The (110) surface of IrCo2Ga (F-43m) (8.2 Å film) was studied in PBEsol+DMFT, where its Sommerfeld coefficient γ equals 32.880 mJ/(mol K²).
MgAu2Al3 (Pmc21) was studied in r2SCAN, where its energy above the ground-state hull equals 96 meV/atom, its E_coh per atom equals 3.63 eV/atom, its DOS(EF) equals 0.25 per eV per atom, its bare linear specific-heat coefficient γb equals 3.54 mJ/(mol K²), its density ρ equals 7.96 g/cm3 and its SOC-corrected formation energy equals -0.437 eV/atom.
Within PET-MAD, harmonic, at constant volume, on a structure that the potential relaxed and DFT didn't, Sr₂Al₂O₅ (Cc) is found to have a MLIP harmonic CV(298 K) of 167.4 J/(mol K).
MnFe14Co (Cmmm) was studied in r2SCAN, where its energy above the ground-state hull equals 41 meV/atom, its E_coh per atom equals 4.58 eV/atom, its DOS(EF) equals 0.60 per eV per atom, its bare linear specific-heat coefficient γb equals 22.6 mJ/(mol K²) and its density ρ equals 7.83 g/cm3.
RuCo2NiAl2 (P3m1) (at 7.5 GPa) was studied in PBEsol+DMFT, where its Sommerfeld coefficient γ equals 30.954 mJ/(mol K²).
Within r2SCAN, Dy₃NiAlS₇ (P6₃) is found to have a vibrational entropy S_vib at T = 50 K of 36 J/(mol K), a vibrational entropy S_vib at T = 100 K of 114 J/(mol K), a vibrational entropy S_vib at T = 200 K of 256 J/(mol K), a vibrational entropy S_vib at T = 298 K of 358 J/(mol K), a vibrational entropy S_vib at T = 600 K of 556 J/(mol K) and a vibrational entropy S_vib at T = 1000 K of 706 J/(mol K).
Within r2SCAN, Ca₂Rh₃Sn₅ (Cmc2₁) is found to have an energy above the ground-state hull of 45 meV/atom, an E_coh per atom of 4.30 eV/atom, a DOS(EF) of 0.54 per eV per atom, a bare linear specific-heat coefficient γb of 12.7 mJ/(mol K²), a density ρ of 7.68 g/cm3 and a SOC-corrected formation energy of -0.618 eV/atom.
TiNbAu4 (P4/mmm) was studied in r2SCAN, where its energy above the ground-state hull equals 68 meV/atom, its E_coh per atom equals 4.39 eV/atom, its DOS(EF) equals 0.68 per eV per atom, its bare linear specific-heat coefficient γb equals 9.66 mJ/(mol K²), its density ρ equals 14.83 g/cm3 and its SOC-corrected formation energy equals -0.285 eV/atom.
Within PBEsol+DMFT, PdNiSb₄ (P2₁/c) is found to have a Sommerfeld coefficient γ of 4.782 mJ/(mol K²).
Sr₃Fe₂VO₉ (P-3m1) was studied in r²SCAN+U, where its energy above the ground-state hull equals 53 meV/atom, its DOS(EF) equals 0.08 per eV per atom, its bare linear specific-heat coefficient γb equals 2.9 mJ/(mol K²) and its density ρ equals 5.44 g/cm3.
Within r2SCAN, Y₃Ru₂Zn₃ (Cmcm) is found to have an energy above the ground-state hull of 48 meV/atom, an E_coh per atom of 4.02 eV/atom, a DOS(EF) of 0.57 per eV per atom, a bare linear specific-heat coefficient γb of 10.72 mJ/(mol K²) and a density ρ of 6.89 g/cm3.
Within r2SCAN, ScIrAl (Pnma) is found to have an energy above the ground-state hull of 63 meV/atom, an E_coh per atom of 5.91 eV/atom, a DOS(EF) of 0.64 per eV per atom, a bare linear specific-heat coefficient γb of 4.50 mJ/(mol K²), a density ρ of 8.53 g/cm3 and a SOC-corrected formation energy of -0.986 eV/atom.
Zr₃Mo₃N₄ (R32) was studied in PBEsol+DMFT, where its Sommerfeld coefficient γ equals 13.44 mJ/(mol K²).
hexagonal antiperovskite Ba3SbN (P63/mmc) was studied in r²SCAN+rVV10, where its CV,m at 50 K equals 67.0 J/(mol K), its CV,m at 100 K equals 95.5 J/(mol K), its CV,m at 200 K equals 113.5 J/(mol K), its CV,m at 298 K equals 119.0 J/(mol K), its CV,m at 600 K equals 123.0 J/(mol K) and its CV,m at 1000 K equals 124.0 J/(mol K).
Within r2SCAN, Mg₄Ga₅ (C2/m) is found to have an energy above the ground-state hull of 65 meV/atom, an E_coh per atom of 2.44 eV/atom, a DOS(EF) of 0.29 per eV per atom, a bare linear specific-heat coefficient γb of 6.12 mJ/(mol K²) and a density ρ of 4.32 g/cm3.
Ag₃CrF₇ (Cm) was studied in r²SCAN+U, where its CV,m at 50 K equals 77 J/(mol K), its CV,m at 100 K equals 144 J/(mol K), its CV,m at 200 K equals 214 J/(mol K), its CV,m at 298 K equals 242 J/(mol K), its CV,m at 600 K equals 265 J/(mol K) and its CV,m at 1000 K equals 271 J/(mol K).
HoBO3 (R-3c) was studied in r²SCAN, quasi-harmonic to first order, at constant pressure, with the electrons' part, if any, where its r2SCAN-calculated heat capacity Cp at 300 K equals 82.0 J/(mol K).
Within r2SCAN, Zr₃Pt₄ (R-3) is found to have an energy above the ground-state hull of 34 meV/atom, an E_coh per atom of 6.84 eV/atom, a DOS(EF) of 0.49 per eV per atom, a bare linear specific-heat coefficient γb of 8.05 mJ/(mol K²), a density ρ of 13.75 g/cm3 and a SOC-corrected formation energy of -1.136 eV/atom.
Within PBEsol+DMFT, Nb₄N₅ (I4/m) is found to have a Sommerfeld coefficient γ of 4.428 mJ/(mol K²).
Within PBEsol+DMFT, NiAu (Pm-3m) is found to have a Sommerfeld coefficient γ of 14.742 mJ/(mol K²).
BaCu2S2 (Pnma) was studied in r²SCAN, harmonic, at constant volume, where its lattice specific heat at 298 K in the harmonic approximation (r2SCAN) equals 118.0 J/(mol K).
Within PBEsol+DMFT, WCo (Pmma) is found to have a Sommerfeld coefficient γ of 4.764 mJ/(mol K²).
Mg2HfNbN4 (P2/m) was studied in r2SCAN, where its energy above the ground-state hull equals 72 meV/atom, its E_coh per atom equals 5.84 eV/atom, its DOS(EF) equals 0.22 per eV per atom, its bare linear specific-heat coefficient γb equals 4.08 mJ/(mol K²), its density ρ equals 7.23 g/cm3 and its SOC-corrected formation energy equals -1.423 eV/atom.
CaPdGa₂Al (Imm2) was studied in r2SCAN, where its energy above the ground-state hull equals 91 meV/atom, its E_coh per atom equals 3.73 eV/atom, its DOS(EF) equals 0.37 per eV per atom, its bare linear specific-heat coefficient γb equals 4.35 mJ/(mol K²) and its density ρ equals 5.43 g/cm3.